Calculated properties

1. Sb4O5F2 (P21): r2SCAN+rVV10 F 2p PDOS per atom integrated over occupied states 5.6, band center ε_2p − E_VBM of occupied F states -4.23 eV
2. Sc6SeS5 (0 1 0) (C2/m), film 16.5 angstroms in thickness: SG4 E_vac − E_F 2.78 eV
3. Ca2BaTe3 (P-3m1): PBEsol elastic Debye temperature θ_D 216.2 K
4. WPt (Pmma): r2SCAN ΔE_f -0.24 eV per atom
5. Zn3BeTe4 (I-42m), Zn_{i}: HSE06 (remark: further charges may be stable) double donor level (2+/+) above E_v 1.23 eV, double donor level (2+/+) below E_c 1.55 eV, donor level (+/0) above E_v 1.48 eV, donor level (+/0) below E_c 1.31 eV, transition level (0/2-) above E_v 2.46 eV, transition level (0/2-) below E_c 0.33 eV
6. TiFeRhPt (I-4m2): r2SCAN electronic density of states at the Fermi level N(E_F) 0.66 per eV per atom
7. Pb3(AsO4)2 (P21/c): AMSET without the carriers' screening of phonons (r2SCAN's bands fitted to HSE06's, with spin-orbit coupling) μ_n at 900 K from AMSET 0.0 cm²/(V s), peak n-type thermoelectric power factor S²σ at 900 K from AMSET 1.7 μW/(cm K²), AMSET thermopower at n = 10¹⁹ cm⁻³ and T = 900 K -587 μV K⁻¹, peak dimensionless figure of merit for electron carriers at 900 K with an assumed phonon thermal conductivity κ_ph 0.15, electron mobility μ_e at 900 K along the second-highest-mobility axis (AMSET) 0.0 cm²/(V s), inverse electron lifetime due to polar phonons in the impurity-free crystal at 900 K 1613.0 per ps
8. La2Rh2Sn (Immm): r2SCAN reflectivity (450 nm) 47 %, reflectivity (550 nm) 48 %, reflectivity (633 nm) 51 %, reflectivity (650 nm) 50 %
9. TiPO4 (C2/c): r2SCAN+U onset of opposite-spin states below the top of the valence band 2.93 eV, E_CBM(opposite spin) − E_CBM 1.32 eV
10. TiRhIrIn (I-4m2): r2SCAN C11 296 GPa, C12 164 GPa, C13 170 GPa, C33 314 GPa, C44 105 GPa, C66 135 GPa
11. NiRuZnAl (F-43m): r2SCAN bare intraband plasma frequency ħω_p 5.53 eV, lowest bulk plasmon energy 19.59 eV, −Re(ε)/Im(ε) at a wavelength of 633 nm 0.01, solar absorptivity of the opaque material 42 %, T_vis of a 10 nm film 27 %, average interband dielectric loss factor ε″ over the 800–2500 nm band 22
12. Co2ZnGa4Ge (P2), (11-1) surface, no spin: r2SCAN+rVV10 surface energy γ 1.27 J m-2
13. Cs2MgZnAg2S4 (C222): r2SCAN ΔE_f -1.07 eV per atom
14. AuSn4As2 (P-1): r2SCAN+rVV10 bare intraband plasma frequency ħω_p 5.25 eV, lowest bare plasma energy over all polarisations 4.63 eV, lowest bulk plasmon energy 14.31 eV, −Re(ε)/Im(ε) at a wavelength of 633 nm 0.43, solar absorptivity of the opaque material 31 %, T_vis of a 10 nm film 17 %
15. Al2V2O7 (C2/c): r2SCAN+U C11 151 GPa, C12 112 GPa, C13 90.7 GPa, C22 254 GPa, C23 113 GPa, C33 268 GPa
16. SmCu3ScTc3O12 (R-3): r2SCAN+U+rVV10 (remark: 4f moments left out) maximum local magnetic moment 1.59 μB, μ_0M 0.33 T, ferromagnetic stabilization energy relative to the lowest competing magnetic order -117 meV per magnetic atom
17. Bi14WO24 (I4/m): r2SCAN μ_W 0.24 μB
18. LaCu2In2 (I4/mmm): r2SCAN wavelength of the dip in reflectivity 410 nm, reflectance at the dip 41 %
19. Sr2YRuO6 (Fm-3m): r2SCAN calculated band gap E_g 0.84 eV
20. Ba3LaB24 (P4/mmm), (001) surface, ending in half a plane of Ba over B, 4 B, B, Ba, B, 4 B, B and Ba: r2SCAN E_vac − E_F 2.41 eV
21. rock-salt MgO, Al_{Mg}, in the growth regime where the defect forms most readily: r2SCAN with HSE06 band edges (remark: further charges may be stable) formation energy (E_F = E_g/2) -0.72 eV
22. IrCu2Zn (I-4m2): r2SCAN interband imaginary permittivity ε″ at 3 eV 13, interband imaginary permittivity ε″ at 5 eV 5.5
23. PtMoO4 (P2/c): HSE06 calculated band gap E_g 0.00 eV
24. Mg4B6O13 (I-43m): r2SCAN powder SHG coefficient 0.87 pm/V, d_max for E(2ω) ∥ E(ω) 1.19 pm/V, n 1.648, Miller coefficient 0.173 pm/V
25. Ba3InGa3 (C2/m): r2SCAN Ga 4s PDOS per atom integrated over occupied states 1.3, Ga 4s-band center vs. E_F (occupied states) -5.89 eV, Ga 4p PDOS per atom integrated over occupied states 2.7, Ga 4p-band center vs. E_F (occupied states) -1.71 eV
26. CsCr(CO3)2 (R-3): r2SCAN+U μ_0M 0.25 T
27. Y5Sc (Cm): r2SCAN Y 4d PDOS at E_F (states/eV/Y atom) 0.74, Sc 3d PDOS at E_F (states/eV/Sc atom) 0.80
28. TaFe4Ni (F-43m): r2SCAN Ta 5d PDOS at E_F (states/eV/Ta atom) 0.50, Fe 3d PDOS at E_F (states/eV/Fe atom) 0.40, Ni 3d PDOS at E_F (states/eV/Ni atom) 0.27
29. VCrB (Pnma): r2SCAN unscreened plasma frequency 3.36 eV, rms band velocity at the Fermi level 3.16 ×10⁵ m/s, bulk resistivity × electron mean free path 14.6 ×10⁻¹⁶ Ω m², ħω_p,min 2.88 eV, highest plasma frequency ω_p in any direction 3.58 eV, best-axis ρλ 13.2 ×10⁻¹⁶ Ω m²
30. LiPd2Ag2 (P63/mmc): r2SCAN ΔE_f -0.18 eV per atom
31. LiBaSbCl6 (P312): r2SCAN+rVV10 electron DOS mass m_de 1.4 m₀, effective density of states in the conduction band at room temperature 4.3e+19 cm^-3, energy separation to the next conduction band 0.21 eV, hole effective mass 5.5 m₀, hole density-of-states effective mass 5.6 m₀, N_v at room temperature 3.3e+20 cm^-3
32. V4Al2CN (P-3m1): r2SCAN volume per atom 11.7 Å3/atom